Simulation summary

Compound	Space group	Case	Functional	Remark	Result
hexagonal ScTiSnN	P6$_3$mc	-	PBEsol	-	density of states within about 0.2 eV of the Fermi energy 0.482 states/eV per atom; Hill-averaged shear modulus G$_H$ 90.12 GPa; aggregate Young's modulus Y (VRH) 221.6 GPa; elastic tensor component C$_{11}$ 252.3 GPa; elastic tensor component C$_{12}$ 81.86 GPa; elastic tensor component C$_{13}$ 73.32 GPa
monoclinic MnNiP$_6$	C2/m	-	r2SCAN	-	V$_{zz}$(Mn) -4.77 ×10²¹ V/m²; electric field gradient asymmetry η at the manganese nucleus 0.65; unsigned quadrupole coupling constant (QCC) of Mn 38.0 MHz; position of the highest-frequency peak in the manganese NQR spectrum 10.7 MHz; V$_{zz}$(Ni) -2.47 ×10²¹ V/m²; electric field gradient asymmetry η at the nickel nucleus 0.53
rhombohedral Ge$_3$Si$_6$C$_5$	R3m	at 1 GPa	r2SCAN+rVV10	-	relative change in volume ΔV/V$_0$ 0.443 %
rhombohedral BiAsSe$_3$	R3m	at 1 GPa	TASK	-	calculated E$_g$^dir 0.774 eV
Na2SnBr4	Cmmm	Tl substituting for Sn, 1 in 4	r2SCAN+rVV10	-	net spin magnetisation per cell 1 Bohr magnetons; largest single-site spin moment (m$_{max}$) 0.267 Bohr magnetons
monoclinic AuAsO$_4$	C2/c	native oxygen interstitial	r2SCAN with HSE06 band edges	further charges may be stable	(+/0) thermodynamic transition level above the valence band edge 1.03 eV; (+/0) thermodynamic transition level below the conduction band edge 2.69 eV; (0/-) thermodynamic transition level above the valence band edge 2.88 eV; (0/-) thermodynamic transition level below the conduction band edge 0.84 eV
orthorhombic Ba$_2$BeNpS$_5$	Cmc2$_1$	-	r2SCAN+rVV10	-	magnetization M 0.0 μB per atom
cubic ordered InAs$_{0.875}$P$_{0.125}$	F-43m	oxygen incorporated on the arsenic sublattice, at (0, 0, 0), Wyckoff 4a	HSE06	further charges may be stable	(+/0) thermodynamic transition level above the valence band edge 0.53 eV; (+/0) thermodynamic transition level below the conduction band edge 0.00 eV
BaAl2TiO6	R-3	R-3 order with 33% unlike pairs	HSE06	-	volume per atom 14 Å3/atom
orthorhombic Ni$_8$Ga$_2$B	Immm	-	r2SCAN	-	V$_{zz}$(Ga) -1.89 ×10²¹ V/m²; electric field gradient asymmetry η at the gallium nucleus 0.33; unsigned quadrupole coupling constant (QCC) of Ga 7.80 MHz; position of the highest-frequency peak in the gallium NQR spectrum 3.97 MHz; V$_{zz}$(B) 1.36 ×10²¹ V/m²; electric field gradient asymmetry η at the boron nucleus 0.19
tetragonal La$_2$AuSb$_4$	P-4m2	-	r2SCAN+rVV10	-	interband ε$_2$ averaged over 800–2500 nm 20
monoclinic SrCo$_3$P$_2$	C2/m	-	r2SCAN	-	plasma frequency 1.74 eV; rms band velocity at the Fermi level 2.23 ×10⁵ m/s; ρ·λ 40.2 ×10⁻¹⁶ Ω m²; minimum plasma frequency 1.22 eV; largest principal value of ω$_p$ 2.33 eV; best-axis ρλ 23.0 ×10⁻¹⁶ Ω m²
cubic SrLaAgCu	F-43m	-	LDA	-	E$_{form}$ -0.1 eV per atom
tetragonal NbIrAgAl	P4$_2$/mmc	-	SCAN	doubtful: it includes the strain energy of another functional's geometry	E$_{form}$ -0.3 eV per atom
tetragonal Zr$_4$PdAg	I422	-	HSE06	-	minimum optical phonon frequency ω$_{min}$ at the Γ point (imaginary modes negative) 100.1 1/cm
Li3MnSbO6	C2	-	r2SCAN+U	-	electron density-of-states effective mass 4.9 m_e; effective density of states in the conduction band at 300 K 2.7e+20 cm^-3; energy difference from the first conduction band to the next with the same spin 0.23 eV; m$_h$* 5.6 m_e; m$_h$* (DOS) 6.6 m_e; valence-band effective DOS at 300 K 4.2e+20 cm^-3